{"formula": "TlVO9S2", "sg": "P212121, #19", "case": "F substituting for O, site 4a at 0.21 0.23 0.62", "xc": "r2SCAN with HSE06 band edges", "remark": "further charges may be stable", "zero-phonon line for hole capture in charge state 0 [eV]": 1.65, "reorganization energy for hole capture by the q = 0 defect [eV]": 0.79, "avg. phonon energy (h⁺ capture at q = 0) [meV]": 85, "classical nonradiative hole-trapping barrier (defect charge 0 before capture) [eV]": 0.24, "luminescence peak if a centre of charge 0 captures a hole radiatively [eV]": 0.86, "emission FWHM at 300 K for hole capture in charge state 0 [eV]": 0.63}
{"formula": "CaSr5", "sg": "Cmmm, #65", "xc": "r2SCAN", "Sr–Ca nearest-neighbor distance [Å]": 4.19, "minimum Sr–Sr interatomic distance [Å]": 4.20}
{"formula": "cubic KCl(100)/tetragonal K2PtCl4(001)", "xc": "r2SCAN+rVV10", "work of interfacial separation [J m⁻²]": 0.213, "shortest nearest-neighbour distance across the interface [Å]": 3.03, "interfacial dipole shift [eV]": 1.23}
{"formula": "HfK2Br2Cl4", "sg": "C2/m, #12", "xc": "r2SCAN+rVV10", "valence-band hole effective mass at an angle of 9° to the reciprocal axis a* [m₀]": 2.1, "hole effective mass at 9° from the c axis [m₀]": 5.6, "m*h,b [m₀]": 6.4}